DFT results

BaFe₂O₄ (No. 36) was studied in r2SCAN+U and HSE06, where its electronic permittivity equals 3.91, its ionic permittivity equals 7.16, its refractive index equals 1.98, its birefringence equals 0.075, its reflectance below the gap equals 0.108 and its electronic polarisability equals 12.8 Å³ per formula unit. Within r2SCAN+SOC, Pd₂As (No. 36) (remark: The undoped crystal's own electrons and holes change the coefficient by 10 μV/K or more up to 10²¹ per cm³ at 300 K, up to 10²¹ at 600 K and up to 10²¹ at 900 K, and the second set's often at heavier doping and lower temperature too. Those values, of which some even have their sign reversed, hang on the overlap, and on giving electrons and holes the same relaxation time. r2SCAN can close a real gap. HSE06 gives these bands no gap) is found to have a undoped carriers of each sign (300 K) of 1.2e+21 per cm³, a undoped carriers of each sign (600 K) of 1.4e+21 per cm³ and a undoped carriers of each sign (900 K) of 1.6e+21 per cm³. Fm-3m Rh(110) on F-43m AlAs(110), fit 2 was studied in r2SCAN+rVV10 with HSE06 band edges (remark: this method failed a lab check: a barrier's change between two metals on one substrate), where its electron barrier equals 0.963 eV and its hole barrier equals 1.02 eV. Ca2ZnBiN (P4/mmm) (at 600 K) was studied in r2SCAN meta-GGA, where its frequency below which heat is carried in 100 nm grains (50%) equals 65 cm-1 and its frequency below which heat is carried in 100 nm grains (90%) equals 207 cm-1.